## monoclinic SiP₂O₇
r²SCAN results
Si 3p orbital occupancy per atom: 1.0
centroid of the occupied Si 3p PDOS (E_VBM = 0): -7.10 eV
P 3p orbital occupancy per atom: 1.1
centroid of the occupied P 3p PDOS (E_VBM = 0): -5.95 eV
O 2p orbital occupancy per atom: 5.1
centroid of the occupied O 2p PDOS (E_VBM = 0): -3.19 eV

## intermetallic ScRh₂In (Fm3̄m, cubic)
r²SCAN results
Sc 3d orbital occupancy per atom: 1.7
centroid of the occupied Sc 3d PDOS (EF = 0): -2.78 eV
Rh 4d orbital occupancy per atom: 8.4
centroid of the occupied Rh 4d PDOS (EF = 0): -2.75 eV
In 5s orbital occupancy per atom: 1.1
centroid of the occupied In 5s PDOS (EF = 0): -6.70 eV

## uranium cobalt phosphide UCo₂P₂ (P4/nmm, tetragonal)
r²SCAN results
U 6d orbital occupancy per atom: 3.1
U 5f orbital occupancy per atom: 3.0
centroid of the occupied U 5f PDOS (EF = 0): -0.99 eV
Co 3d orbital occupancy per atom: 7.9
centroid of the occupied Co 3d PDOS (EF = 0): -2.36 eV
P 3p orbital occupancy per atom: 3.5

## cesium sodium protactinium oxide CsNa₃Pa₄O₁₂ (Im3̄, cubic)
r²SCAN results
O 2p orbital occupancy per atom: 4.7
centroid of the occupied O 2p PDOS (E_VBM = 0): -1.72 eV